Computed values

According to DFT-r2SCAN, Ca2VO4 (space group I4/mmm) has a theoretical density of 3.888 g/cm3, an average nearest-neighbor distance of 2.010 Å, a lattice parameter a of 3.715 Å, a c-axis lattice parameter of 12.08 Å and a mean distance between the vanadium site and the 6 closest atoms of 1.901 Å.